DFT results

- CuPd2 intermetallic (space group I4/mmm, no. 139): DFT-LDA volume of the unit cell (Z = 2) 78.85 Å³
- NH4F (space group P63mc, no. 186): HSE cell volume 121.8 Å³, number of atoms in the cell 12